First-principles data

YAuO2 in R-3m by r2SCAN, with a core hole → site-averaged oxygen 1s XPS binding energy calculated with a core hole 529.01 eV, range of O 1s core-level binding energies across sites 0.00 eV